Calculated properties

Within DFT (r2SCAN), rhombohedral Mg2Ni15Y2 (#166) is found to have a net magnetic moment of 5.52 μB/formula unit.

Within DFT (r2SCAN), hexagonal BMn4Y (#191) is found to have a net magnetic moment of 4.87 μB/formula unit.